{"compound": "NaSb", "space_group": "P4/mmm", "measured": "NaSb (monoclinic, P21/c): density = 4.03 g/cm³ (calculated from crystal structure)", "method": "r²SCAN", "density [g/cm³]": 4.68, "cohesive energy [eV per atom]": 2.22, "DOS at the Fermi level [per eV per atom]": 0.291}
{"compound": "Al2LiNi", "space_group": "Fm-3m", "method": "PBE", "density [g/cm³]": 3.89, "formation energy with respect to competing phases [meV atom⁻¹]": -26, "cohesive energy [eV per atom]": 3.78, "DOS at the Fermi level [per eV per atom]": 0.26}